{"compound": "tetragonal BaLi2SiTe4", "space_group": "I-42m, No. 121", "method": "DD-r2SCANH with spin-orbit coupling", "DD-r²SCANH Eg(min. direct) − Eg(fundamental) [eV]": 0.00}